crystal  symmetry  theory  result
GaSi3Sn4Bi4  Cm  PBEsol  volume of the conventional unit cell (Z = 2) 588.1 Å³; volume per atom 24.50 Å³
fcc La  Fm-3m  PET-MAD-S 1.6 (machine-learned potential)  unit cell volume (4 atoms) 144.9 Å³
Ga2Li3  R-3m  PW91  conventional cell volume (hexagonal axes) 230.1 Å³; number of atoms in the cell 15; volume per atom 15.34 Å³
Hf4AgGa  I422  PET-MAD-S 1.6 (machine-learned potential)  unit-cell volume (12 atoms) 243.4 Å³
CdFeIr2  Fm-3m  PET-OMat-S (machine-learned potential)  cell volume V (Z = 4) 245.1 Å³
La2ScInO6  C2/m  PBEsol  volume of the unit cell (Z = 2) 270.1 Å³
bismuth monotelluride  Fm-3m  r2SCAN  unit cell volume 269.9 Å³; number of atoms in the cell 8; volume per atom 33.74 Å³
PbSiC2  R3m  PBE  unit cell volume (hexagonal axes) 172.0 Å³; number of formula units Z 3
chalcopyrite AlGaP2  -  PET-OMAD-S (machine-learned potential)  cell volume (16 atoms) 324.7 Å³; volume per atom 20.29 Å³
CaH4O2Cl2  C2/m  PBEsol  unit-cell volume 294.8 Å³; number of atoms in the cell 18; volume per atom 16.38 Å³
InGa3AsBi3  Amm2  PET-OMat-S (machine-learned potential)  cell volume V (Z = 2) 522.3 Å³
Ge2BiSb3Te8  Cm  rev-vdW-DF2  unit cell volume (Z = 2) 893.6 Å³; volume per atom 31.91 Å³
NiCu3Zn2  P4/mmm  revTPSS  volume of the conventional unit cell (Z = 1) 69.78 Å³
NbBr4  C2/m  PET-MAD-S 1.6+D3(BJ) (machine-learned potential)  unit cell volume (20 atoms) 578.6 Å³; volume per atom 28.93 Å³
PbRhO3  P63/mmc  HSE06  conventional cell volume 133.0 Å³; number of atoms in the cell 10
GePb3SiC4Sn  P1  r2SCAN  volume of the unit cell (10 atoms) 180.7 Å³